HfZr3C2 (space group P-3m1) by a learned potential, on slabs that it relaxed and DFT didn't => average surface energy of the equilibrium crystal shape from slabs relaxed with a machine-learned potential rather than DFT 2.15 J/m2, Wulff area fraction of the main facet family from slabs relaxed with a machine-learning potential but not with DFT 43 %, flatness of the Wulff polyhedron based on surface slabs relaxed only with a machine-learned force field 1.284, equilibrium morphology elongation (slabs optimised with an ML potential, not with DFT) 1, Wulff shape sphericity (MLIP-relaxed slabs, no DFT relaxation) 0.91